Computed values

- Ta4NiP (Cccm): DFT-r2SCAN bulk modulus 243 GPa
- rhombohedral Cl12 Co1 Sc7 (R-3, No. 148), titanium atom occupying a scandium lattice site (next to 5 Cl and 1 Co), 1 out of 14: DFT-HSE06 substitution energy 1.06 eV
- Ni2Si in contact with Si(111), with interfacial P: DFT-r2SCAN interface energy 0.55 J/m²
- tetragonal Al3 As2 P1 (I-4m2, No. 119), under an applied pressure of 2 GPa: DFT-r2SCAN change in volume -2.318 %
- BaAuGa (P63/mmc): DFT-r2SCAN electrons per atom (filled shells, Ga 4p) 2.7, band centre from the Fermi level (filled shells, Ga 4p) -2.02 eV
- SrCuAgAs2 (P4/nmm): DFT-r2SCAN plasma frequency 4.55 eV, rms Fermi velocity 7.90 ×10⁵ m/s, resistivity times mean free path 19.8 ×10⁻¹⁶ Ω m², lowest plasma frequency 1.42 eV, highest plasma frequency 5.48 eV, resistivity times mean free path along best axis 13.8 ×10⁻¹⁶ Ω m²
- antifluorite potassium hexachloroplatinate(IV), lithium interstitial defect, assuming phase equilibrium with the bulk decomposition products: r2SCAN+rVV10 with HSE06 band edges (remark: further charges may be stable) formation energy with Fermi level in mid gap 0.32 eV
- triclinic Ag1 Ba8 P5 (P1, No. 1): r2SCAN+rVV10 volume 33.5 Å³/atom